Computed values

[PET-OMat-S (machine-learned potential)] KScN2I2 (No. 127): unit cell volume = 377.6 Å³, number of atoms in the cell = 12, volume per atom = 31.47 Å³